Simulation summary

Crystal & Space group & System & Theory & Remark & Result \\
\hline
CuZn$_{2}$GaTe$_{4}$ & #121 & thallium replacing zinc ($\mathrm{Tl_{Zn}}$) & r2SCAN, against HSE06's band edges & - & donor transition level below the conduction band minimum 0.63 eV; acceptor level position above E$_{v}$ 1.23 eV; min(E$_{T}$ − E$_{V}$, E$_{C}$ − E$_{T}$) for the deepest defect level 0.63 eV \\
ordered PbZr$_{0.8}$Ti$_{0.2}$O$_{3}$ & #8 & scandium replacing titanium ($\mathrm{Sc_{Ti}}$) & r2SCAN, against HSE06's band edges & - & donor transition level below the conduction band minimum 3.64 eV; acceptor level position above E$_{v}$ 0.35 eV; min(E$_{T}$ − E$_{V}$, E$_{C}$ − E$_{T}$) for the deepest defect level 0.35 eV \\
kesterite Cu$_{2}$BeSnSe$_{4}$ & - & interstitial carbon ($\mathrm{C_{i}}$) & r2SCAN, against HSE06's band edges & - & donor transition level below the conduction band minimum 1.03 eV; acceptor level position above E$_{v}$ 1.14 eV; min(E$_{T}$ − E$_{V}$, E$_{C}$ − E$_{T}$) for the deepest defect level 0.17 eV \\
HgBeTe2 & I-42d & interstitial H & r2SCAN, against HSE06's band edges & - & donor transition level below the conduction band minimum 0.84 eV; min(E$_{T}$ − E$_{V}$, E$_{C}$ − E$_{T}$) for the deepest defect level 0.84 eV; acceptor level position above E$_{v}$ 1.00 eV; H⁺ interstitial formation energy at the valence band edge 1.04 eV \\
Zr3N4 & Pnma & interstitial N & r2SCAN, against HSE06's band edges & - & donor transition level below the conduction band minimum 0.94 eV; acceptor level position above E$_{v}$ 1.05 eV; min(E$_{T}$ − E$_{V}$, E$_{C}$ − E$_{T}$) for the deepest defect level 0.94 eV \\
Sr$_{5}$Sb$_{2}$O$_{2}$ & #46 & boron replacing antimony ($\mathrm{B_{Sb}}$) & r2SCAN+rVV10, against HSE06's band edges & - & donor transition level below the conduction band minimum 0.70 eV; acceptor level position above E$_{v}$ 1.29 eV; min(E$_{T}$ − E$_{V}$, E$_{C}$ − E$_{T}$) for the deepest defect level 0.70 eV \\
wurtzite CdTe & P63mc & interstitial P & r2SCAN, against HSE06's band edges & - & donor transition level below the conduction band minimum 1.08 eV; acceptor level position above E$_{v}$ 1.10 eV; min(E$_{T}$ − E$_{V}$, E$_{C}$ − E$_{T}$) for the deepest defect level 0.47 eV \\
ZnGaAlO$_{4}$ & #74 & vanadium replacing gallium & r2SCAN, against HSE06's band edges & - & donor transition level below the conduction band minimum 2.27 eV; acceptor level position above E$_{v}$ 4.64 eV; min(E$_{T}$ − E$_{V}$, E$_{C}$ − E$_{T}$) for the deepest defect level 2.27 eV \\
CdBe2Se3 & Fdd2 & interstitial Al & r2SCAN, against HSE06's band edges & - & donor transition level below the conduction band minimum 0.87 eV; acceptor level position above E$_{v}$ 2.81 eV; min(E$_{T}$ − E$_{V}$, E$_{C}$ − E$_{T}$) for the deepest defect level 1.39 eV \\
AgZnGaTe$_{3}$ & #20 & interstitial hydrogen ($\mathrm{H_{i}}$) & r2SCAN+rVV10, against HSE06's band edges & - & donor transition level below the conduction band minimum 0.72 eV; acceptor level position above E$_{v}$ 0.74 eV; min(E$_{T}$ − E$_{V}$, E$_{C}$ − E$_{T}$) for the deepest defect level 0.72 eV; H⁺ interstitial formation energy at the valence band edge 1.20 eV \\
ordered Mg$_{0.2}$Hg$_{0.8}$Se & #119 & interstitial copper ($\mathrm{Cu_{i}}$) & a hydrogen-like model (on r2SCAN+rVV10's band mass) & a hydrogen-like estimate & donor transition level below the conduction band minimum 0.00 eV; min(E$_{T}$ − E$_{V}$, E$_{C}$ − E$_{T}$) for the deepest defect level 0.00 eV \\
scheelite-type ScVO4 & I41/a & interstitial V & r2SCAN, against HSE06's band edges & - & donor transition level below the conduction band minimum 1.12 eV; min(E$_{T}$ − E$_{V}$, E$_{C}$ − E$_{T}$) for the deepest defect level 1.82 eV \\
CuAlP$_{4}$ & #76 & interstitial hydrogen ($\mathrm{H_{i}}$) & r2SCAN+rVV10, against HSE06's band edges & - & donor transition level below the conduction band minimum 0.61 eV; acceptor level position above E$_{v}$ 0.99 eV; min(E$_{T}$ − E$_{V}$, E$_{C}$ − E$_{T}$) for the deepest defect level 0.61 eV \\
Bi$_{2}$Ge$_{3}$O$_{9}$ & #176 & nitrogen replacing oxygen ($\mathrm{N_{O}}$) & r2SCAN, against HSE06's band edges & - & donor transition level below the conduction band minimum 4.38 eV; min(E$_{T}$ − E$_{V}$, E$_{C}$ − E$_{T}$) for the deepest defect level 1.61 eV; acceptor level position above E$_{v}$ 1.61 eV; defect capture barrier E$_{b}$ (classical) 0.81 eV; acceptor PL peak energy 1.85 eV \\
chalcopyrite BeSiAs$_{2}$ & - & interstitial hydrogen ($\mathrm{H_{i}}$) & r2SCAN, against HSE06's band edges & - & donor transition level below the conduction band minimum 0.81 eV; acceptor level position above E$_{v}$ 0.85 eV; min(E$_{T}$ − E$_{V}$, E$_{C}$ − E$_{T}$) for the deepest defect level 0.81 eV; H⁺ interstitial formation energy at the valence band edge 1.34 eV \\